Computed values

We ran r²SCAN+U on rhombohedral SrBi2FeO6 (space group #146) and found that its theoretical SOC-corrected band gap is 0.00 eV.
We ran HSE06 on monoclinic CaAu2BiSb (space group #11) and found that its theoretical SOC-corrected band gap is 0.00 eV.
When orthorhombic CoIr3 (space group #47) is calculated with r2SCAN, the theoretical SOC-corrected band gap is 0.00 eV.
We ran r2SCAN on Ba2Pt6AsP (space group R-3m) and found that its theoretical SOC-corrected band gap is 0.00 eV.
When tetragonal TaMo2 (space group #123) is calculated with r2SCAN, the theoretical SOC-corrected band gap is 0.00 eV.
We ran r2SCAN on tetragonal RhIrPt2 (space group #129) and found that its theoretical SOC-corrected band gap is 0.00 eV.
We ran HSE06 on tetragonal LuOsPO (space group #129) and found that its theoretical SOC-corrected band gap is 0.00 eV.
When tetragonal YBiS (space group #129) is calculated with HSE06, the theoretical SOC-corrected band gap is 0.00 eV.
When tetragonal AgCu2I4 (space group #111) is calculated with r²SCAN+rVV10, the theoretical SOC-corrected band gap is 0.00 eV.
When cubic TaFeCoZn (space group #216) is calculated with r2SCAN, the theoretical SOC-corrected band gap is 0.00 eV.
We ran HSE06 on LiMg14InSeS15 (space group P4mm) and found that its theoretical SOC-corrected band gap is 2.71 eV, its mass density is 2.97 g/cm^3 and its signed distance to the hull of all other phases (positive above) is 30 meV per atom.
When monoclinic GST (Ge2Sb2Te5) (space group #8) is calculated with HSE06, the theoretical SOC-corrected band gap is 0.00 eV. Experimentally, Ge2Sb2Te5 (amorphous) has an optical gap of 0.7 eV (Tauc gap, r = 2, approximate, Tauc plot).
We ran r2SCAN on orthorhombic AuSc7S5 (space group #63) and found that its theoretical SOC-corrected band gap is 0.00 eV.
We ran r²SCAN+rVV10 on monoclinic PaSe2S (space group #11) and found that its theoretical SOC-corrected band gap is 0.00 eV.
When Pt2AuSn4 (space group R-3m) is calculated with r2SCAN, the theoretical SOC-corrected band gap is 0.00 eV.
When a chemically disordered alloy of Cu0.625Ag0.375AlS2 (space group #122) is calculated with HSE06, the theoretical SOC-corrected band gap is 3.01 eV and the theoretical band gap bowing parameter is 0.59 eV.
We ran r2SCAN on orthorhombic YHfCo2Zn (space group #44) and found that its theoretical SOC-corrected band gap is 0.00 eV.
We ran HSE06 on monoclinic Y3Te2Se (space group #12) and found that its theoretical SOC-corrected band gap is 0.00 eV.
When Ta2PdSe2S4 (space group C2/m) is calculated with HSE06, the theoretical SOC-corrected band gap is 0.00 eV.
When La2Ir2Ga3 (space group C2/m) is calculated with r2SCAN, the theoretical SOC-corrected band gap is 0.00 eV.
We ran r2SCAN on tetragonal Pt15AgZn4 (space group #123) and found that its theoretical SOC-corrected band gap is 0.00 eV.
We ran r2SCAN on Pr3Pd6Sb5 (space group Pmmn) (remark: 4f levels left out) and found that its theoretical SOC-corrected band gap is 0.00 eV.
We ran HSE06 on antiperovskite Ni3InN and found that its theoretical SOC-corrected band gap is 0.00 eV.
When hexagonal Mg14NbBi (space group #187) is calculated with r2SCAN, the theoretical SOC-corrected band gap is 0.00 eV.